First-principles data

Formula, Symmetry, Theory, Result
LiAsSe2, Cc, r2SCAN meta-GGA, strongest Raman line 175 cm-1; strongest Raman line percent of area 18; strongest Raman line efficiency 44000 ×10⁻⁹ per cm per sr; total Raman efficiency 250000 ×10⁻⁹ per cm per sr; mean electronic permittivity 9.40
Rh2Al5, P63/mmc, r2SCAN meta-GGA, mean linear thermal expansion at 300 K 8.6 ppm/K; mean linear thermal expansion from 300 to 1000 K 9.3 ppm/K; fully quasi harmonic thermal expansion at 300 K 8.9 ppm/K; mean Gruneisen parameter at 300 K 1.47; thermal pressure at 300 K 3.6 MPa/K; zero point swelling 0.50 % of volume